crystal & symmetry & theory & vibrational entropy at 50 K [J/(mol K)] & vibrational entropy at 100 K [J/(mol K)] & vibrational entropy at 200 K [J/(mol K)] & vibrational entropy at 298 K [J/(mol K)] & vibrational entropy at 600 K [J/(mol K)] & vibrational entropy at 1000 K [J/(mol K)] \\
\hline
Y2MnO4(AsO4) & I-4m2 & r²SCAN+U & 12 & 54 & 150 & 230 & 406 & 548 \\
AgSe2 & Pnnm & DFT-r2SCAN & 24.6 & 58.5 & 103.2 & 131.7 & 183.0 & 221.1 \\
Ca2NbO3N & Cmc21 & DFT-r2SCAN & 5.6 & 28.0 & 84.0 & 133.0 & 238.7 & 324.1 \\
Gd5V2O12 & C2 & r²SCAN+U & 27 & 97 & 255 & 390 & 678 & 912 \\
Sr2CuRhO5 & Cmc21 & DFT-r2SCAN & 16.2 & 56.7 & 139.5 & 207.0 & 347.4 & 459.0 \\
Bi(SO4)F & C2/m & DFT-r2SCAN & 23.1 & 59.5 & 119.0 & 163.8 & 261.8 & 343.7 \\
Ba5Nb3O3F20 & P63/m & DFT-r2SCAN & 96 & 279 & 601 & 849 & 1339 & 1724 \\
Ca6Al7O16 & I-43d & DFT-r2SCAN & 17 & 99 & 310 & 496 & 914 & 1262 \\